Calculations on ZnTiO₃(0001) with a TiN(001) overlayer with r2SCAN+rVV10 (remark: this method failed a lab check: a work of adhesion's change between two substrates) yield a reversible work per unit area to separate the interface into two free surfaces of 0.99 J/m², a Wad (capped at 2γ_metal) of 0.99 J/m² and a Young's contact angle of 117 degrees. With r2SCAN+rVV10, we obtain for cubic TaN(100) covered by AuCu3-type TmIn₃(100) a work per unit area to separate the interface into two free surfaces of 2.38 J/m², a shortest film–substrate distance of 2.35 Å and a contact potential across the interface of 0.443 eV. Calculations on fergusonite GdNbO₄(221̄) covered by trigonal ZrS₂(0001) with r2SCAN+rVV10 yield a work per unit area to separate the interface into two free surfaces of 0.781 J/m², a shortest film–substrate distance of 2.01 Å and an interfacial dipole shift of 0.456 eV. Calculations on hexagonal Dy(101̄0) covered by tetragonal W₂B(001), lattice match 2 with r2SCAN+rVV10 yield a work per unit area to separate the interface into two free surfaces of 3.52 J/m², a shortest film–substrate distance of 2.79 Å and a contact potential across the interface of 1.73 eV.